DFT results

Compound & Symmetry & Theory & b-axis hole effective mass [m₀] \\
\hline
C8H7N3O3S & P-1 & r2SCAN+rVV10 & 15 \\